Simulation summary

## BiCu2GaSe4 (I-42m, no. 121)
r²SCAN with spin–orbit coupling results
valence-band spin splitting Δv: 13 meV
coefficient α of the SOC-induced valence-band spin splitting: 0.19 eV Å
conduction-band spin splitting: 340 meV
SOC-induced spin-splitting parameter α (conduction band): 1.9 eV Å

## C6H12BO4N2Br (P1)
r²SCAN with spin–orbit coupling results
valence-band spin splitting Δv: 95 meV
conduction-band spin splitting: 0.00 meV

## C16H15NO3S2 (P-1, no. 2)
r²SCAN with spin–orbit coupling results
valence-band spin splitting Δv: 0.00 meV
coefficient α of the SOC-induced valence-band spin splitting: 0.00 eV Å
conduction-band spin splitting: 0.00 meV
SOC-induced spin-splitting parameter α (conduction band): 0.00 eV Å

## LiCu2AsS4 (I-42m)
r²SCAN with spin–orbit coupling results
valence-band spin splitting Δv: 0.00 meV
coefficient α of the SOC-induced valence-band spin splitting: 0.08 eV Å
conduction-band spin splitting: 0.00 meV

## BiAsO4 (Pmn21, no. 31)
r²SCAN with spin–orbit coupling results
valence-band spin splitting Δv: 29 meV
conduction-band spin splitting: 620 meV

## Cu2HgSiSe2S2 (C2, no. 5)
r²SCAN with spin–orbit coupling results
valence-band spin splitting Δv: 7 meV
coefficient α of the SOC-induced valence-band spin splitting: 0.10 eV Å
conduction-band spin splitting: 0.00 meV
SOC-induced spin-splitting parameter α (conduction band): 0.17 eV Å

## C14H18N4 (Pc, no. 7)
r²SCAN with spin–orbit coupling results
valence-band spin splitting Δv: 0.00 meV
conduction-band spin splitting: 0.00 meV

## Ag3AuS2 (R32)
r²SCAN with spin–orbit coupling results
valence-band spin splitting Δv: 26 meV
conduction-band spin splitting: 9 meV

## KGaSi3O8 feldspar (P-1, no. 2)
r²SCAN with spin–orbit coupling results
valence-band spin splitting Δv: 0.00 meV
coefficient α of the SOC-induced valence-band spin splitting: 0.00 eV Å
conduction-band spin splitting: 0.00 meV
SOC-induced spin-splitting parameter α (conduction band): 0.00 eV Å

## K2Li4SbP (Pmm2, no. 25)
r²SCAN with spin–orbit coupling results
valence-band spin splitting Δv: 0.00 meV
conduction-band spin splitting: 0.00 meV
SOC-induced spin-splitting parameter α (conduction band): 0.07 eV Å

## Cs2PdSb2 (Cmcm, no. 63)
r²SCAN with spin–orbit coupling results
valence-band spin splitting Δv: 0.00 meV
coefficient α of the SOC-induced valence-band spin splitting: 0.00 eV Å
conduction-band spin splitting: 0.00 meV
SOC-induced spin-splitting parameter α (conduction band): 0.00 eV Å

## NaGaTe2 (I4/mcm, no. 140)
r²SCAN with spin–orbit coupling results
valence-band spin splitting Δv: 0.00 meV
coefficient α of the SOC-induced valence-band spin splitting: 0.00 eV Å
conduction-band spin splitting: 0.00 meV
SOC-induced spin-splitting parameter α (conduction band): 0.00 eV Å

## C20H18O (P-1, no. 2)
r²SCAN with spin–orbit coupling results
valence-band spin splitting Δv: 0.00 meV
coefficient α of the SOC-induced valence-band spin splitting: 0.00 eV Å
conduction-band spin splitting: 0.00 meV
SOC-induced spin-splitting parameter α (conduction band): 0.00 eV Å

## LaAgSnTe3 (P21/m)
r²SCAN with spin–orbit coupling results
valence-band spin splitting Δv: 0.00 meV
coefficient α of the SOC-induced valence-band spin splitting: 0.00 eV Å
conduction-band spin splitting: 0.00 meV
SOC-induced spin-splitting parameter α (conduction band): 0.00 eV Å

## La3Sc2Ga3O12 (Ia-3d)
r²SCAN with spin–orbit coupling results
valence-band spin splitting Δv: 0.00 meV
coefficient α of the SOC-induced valence-band spin splitting: 0.00 eV Å
conduction-band spin splitting: 0.00 meV
SOC-induced spin-splitting parameter α (conduction band): 0.00 eV Å

## Na2ScInSe4 (P2/m, no. 10)
r²SCAN with spin–orbit coupling results
valence-band spin splitting Δv: 0.00 meV
coefficient α of the SOC-induced valence-band spin splitting: 0.00 eV Å
conduction-band spin splitting: 0.00 meV
SOC-induced spin-splitting parameter α (conduction band): 0.00 eV Å

## K2PtBr4 (P4/mmm, no. 123)
r²SCAN with spin–orbit coupling results
valence-band spin splitting Δv: 0.00 meV
coefficient α of the SOC-induced valence-band spin splitting: 0.00 eV Å
conduction-band spin splitting: 0.00 meV
SOC-induced spin-splitting parameter α (conduction band): 0.00 eV Å

## Li3RaAs2 (C2/m, no. 12)
r²SCAN with spin–orbit coupling results
valence-band spin splitting Δv: 0.00 meV
coefficient α of the SOC-induced valence-band spin splitting: 0.00 eV Å
conduction-band spin splitting: 0.00 meV
SOC-induced spin-splitting parameter α (conduction band): 0.00 eV Å

## LaF3 (Pnma, no. 62)
r²SCAN with spin–orbit coupling results
valence-band spin splitting Δv: 0.00 meV
coefficient α of the SOC-induced valence-band spin splitting: 0.00 eV Å
conduction-band spin splitting: 0.00 meV
SOC-induced spin-splitting parameter α (conduction band): 0.00 eV Å

## C14H13N2O6V (P-1, no. 2)
r²SCAN with spin–orbit coupling results
valence-band spin splitting Δv: 0.00 meV
coefficient α of the SOC-induced valence-band spin splitting: 0.00 eV Å
conduction-band spin splitting: 0.00 meV
SOC-induced spin-splitting parameter α (conduction band): 0.00 eV Å

## Rb2HgCl2F2 (I4/mmm, no. 139)
r²SCAN with spin–orbit coupling results
valence-band spin splitting Δv: 0.00 meV
coefficient α of the SOC-induced valence-band spin splitting: 0.00 eV Å
conduction-band spin splitting: 0.00 meV
SOC-induced spin-splitting parameter α (conduction band): 0.00 eV Å

## C18H20O4 (P-1)
r²SCAN with spin–orbit coupling results
valence-band spin splitting Δv: 0.00 meV
coefficient α of the SOC-induced valence-band spin splitting: 0.00 eV Å
conduction-band spin splitting: 0.00 meV
SOC-induced spin-splitting parameter α (conduction band): 0.00 eV Å

## Ba4Bi2S (C2/m, no. 12)
r²SCAN with spin–orbit coupling results
valence-band spin splitting Δv: 0.00 meV
coefficient α of the SOC-induced valence-band spin splitting: 0.00 eV Å
conduction-band spin splitting: 0.00 meV
SOC-induced spin-splitting parameter α (conduction band): 0.00 eV Å

## monoclinic ZnCl2
r²SCAN with spin–orbit coupling results
valence-band spin splitting Δv: 0.00 meV
coefficient α of the SOC-induced valence-band spin splitting: 0.00 eV Å
conduction-band spin splitting: 0.00 meV
SOC-induced spin-splitting parameter α (conduction band): 0.00 eV Å

## Na2Cd3Br8 (C2/m, no. 12)
r²SCAN with spin–orbit coupling results
valence-band spin splitting Δv: 0.00 meV
coefficient α of the SOC-induced valence-band spin splitting: 0.00 eV Å
conduction-band spin splitting: 0.00 meV
SOC-induced spin-splitting parameter α (conduction band): 0.00 eV Å

## HfO(SO4) (Pnma, no. 62)
r²SCAN with spin–orbit coupling results
valence-band spin splitting Δv: 0.00 meV
coefficient α of the SOC-induced valence-band spin splitting: 0.00 eV Å
conduction-band spin splitting: 0.00 meV
SOC-induced spin-splitting parameter α (conduction band): 0.00 eV Å

## K3Sb(NO3)3F3 (Cmc21, no. 36)
r²SCAN with spin–orbit coupling results
valence-band spin splitting Δv: 0.00 meV
conduction-band spin splitting: 0.00 meV

## Cs2Cu2SeS (Amm2, no. 38)
r²SCAN with spin–orbit coupling results
valence-band spin splitting Δv: 0.00 meV
conduction-band spin splitting: 0.00 meV

## Cs3KHg2F8 (P-3m1, no. 164)
r²SCAN with spin–orbit coupling results
valence-band spin splitting Δv: 0.00 meV
coefficient α of the SOC-induced valence-band spin splitting: 0.00 eV Å
conduction-band spin splitting: 0.00 meV
SOC-induced spin-splitting parameter α (conduction band): 0.00 eV Å

## Sr5Nb4O15 (P-3m1, no. 164)
r²SCAN with spin–orbit coupling results
valence-band spin splitting Δv: 0.00 meV
coefficient α of the SOC-induced valence-band spin splitting: 0.00 eV Å
conduction-band spin splitting: 0.00 meV
SOC-induced spin-splitting parameter α (conduction band): 0.00 eV Å

## (NH4)2SO4 (Pnma, no. 62)
r²SCAN with spin–orbit coupling results
valence-band spin splitting Δv: 0.00 meV
coefficient α of the SOC-induced valence-band spin splitting: 0.00 eV Å
conduction-band spin splitting: 0.00 meV
SOC-induced spin-splitting parameter α (conduction band): 0.00 eV Å

## C7H12INO (P-1, no. 2)
r²SCAN with spin–orbit coupling results
valence-band spin splitting Δv: 0.00 meV
coefficient α of the SOC-induced valence-band spin splitting: 0.00 eV Å
conduction-band spin splitting: 0.00 meV
SOC-induced spin-splitting parameter α (conduction band): 0.00 eV Å